Simulation summary

As2SO8 [Cc] by r²SCAN+rVV10 -> cell volume (Z = 4) 467.7 Å³
Ca1 Ga4 Sr1 [P6/mmm] by r²SCAN -> cell volume 145.6 Å³, number of formula units Z 1
orthorhombic PtGe by HSE12s -> cell volume 129.3 Å³, number of atoms in the cell 8
CuGaSeTe [I212121] by SCAN+rVV10 -> cell volume 385.3 Å³, number of atoms in the cell 16
CdCl2 [R-3m] by PBE+D3(BJ) -> cell volume (hexagonal axes) 225.1 Å³, number of formula units Z 3
SiSn [R-3m] by r²SCAN -> cell volume (hexagonal axes) 325.3 Å³, number of formula units Z 6
Cu1 O3 V1 [Cmcm] by r²SCAN+U -> cell volume (20 atoms) 274.0 Å³
In1 La1 Sr1 Zn3 [P3m1] by WC -> cell volume 147.4 Å³, number of formula units Z 1
Bi2 Ga3 P1 [Imm2] by r²SCAN+D3(BJ)-ATM -> cell volume 325.9 Å³, number of atoms in the cell 12
Mo1 Ru3 [P63/mmc] by HSE06 -> cell volume 109.6 Å³, number of atoms in the cell 8, volume per atom 13.69 Å³
ordered SrSe0.8Te0.2 [I4/m] by BEEF-vdW -> cell volume (20 atoms) 665.9 Å³
Fe1 Mn1 Ni1 [P3m1] by PBEsol -> cell volume 30.54 Å³, number of formula units Z 1